| formula | space group | system | measured | functional | remark | result |
|---|---|---|---|---|---|---|
| gallium(III) arsenide(100) surface | P42/mnm, tetragonal | 10.4 Å film | GaAs (zinc-blende, F-43m): surface energy 0.86 J/m² ((110) face) | Tersoff (force field) | - | surface energy 0.65 J/m² |
| Ce5C2Br9 | Pnma, orthorhombic | - | - | r2SCAN+U | Two compounds that might be among its lowest competing phases, Ce5C2Br8 (structure by analogy, space group P-1, with 60 atoms in its primitive cell) and Ce12C6Br17 (structure by analogy, space group C2/c, with 70 atoms in its primitive cell), went uncalculated, so the energy above the hull may be too low | energy above hull 0.0 meV/atom |